Compound  Symmetry  Case  Theory  Maximum distance from Fe to its first-shell neighbors [angstrom]  Average transverse strain [%]
Fe3CoPt2Ni2  Pmmm  -1.5% uniaxial strain along [100]  DFT-PBEsol  2.601  0.571